DFT results

Be4FeSn in F-43m by AM05 => formation energy per atom 0.0 eV atom⁻¹
CaAg4F6 in P1 by r2SCAN meta-GGA => formation energy per atom -1.9 eV atom⁻¹
CaMg14FeO16 in P4/mmm by HSE06 hybrid DFT => magnitude of the largest Fe magnetic moment within atomic spheres 3.46 μ_B
Mn2HgCd in P4/mmm by r²SCAN, harmonic => frequency of the lowest-lying optic mode at the Brillouin-zone centre (r²SCAN, imaginary taken as negative) 83 cm^-1, r2SCAN frequency of the highest-lying Γ phonon before the LO-TO correction 166 cm^-1, softest cell-doubling zone-boundary phonon in r2SCAN (imaginary frequencies given as negative) 19 cm^-1, most negative vibrational frequency with the r2SCAN meta-GGA (0 if all frequencies are real) 0 cm^-1, highest frequency in the r²SCAN phonon dispersion 192 cm^-1, first moment of the normalized r2SCAN phonon density of states 116 cm^-1
GeSeS in P21/c, Se on S's site by r²SCAN+rVV10 with HSE06 band edges => luminescence band width at room temperature for capture of an electron by the defect with charge +1 0.38 eV
Ca3AgGa2 in P4/mmm by r2SCAN meta-GGA => absorption cross section per unit volume of a small sphere in water from 400 to 700 nm 33 μm²/μm³, absorption cross section per unit volume of a small sphere in water from 700 to 1350 nm 4.8 μm²/μm³
NbCoPd4 in Amm2 by r2SCAN meta-GGA => formation energy per atom -0.2 eV atom⁻¹
GePb8C in R3m by DFT (PBEsol) => lowest Γ-point phonon frequency excluding acoustic modes (imaginary reported as negative) 11.38 cm^-1
Mg2Sn2P3As in C2 by SOGGA (remark: without LO-TO splitting) => ω_max(Γ) 357 cm^-1
CuCrVS4 in Imma by r2SCAN meta-GGA => total magnetic moment per atom 0.6 μ_B/atom
Rb3InSb2 in Ibam by r²SCAN+rVV10 shifted to the HSE06 gap => RI at 589 nm (along a) 3.13, refractive index n along [010] at λ = 589 nm 2.86, nc(589 nm) 3.31
CuGaSiTe4 in I-4 by r²SCAN+rVV10 => total magnetic moment per atom 0.0 μ_B/atom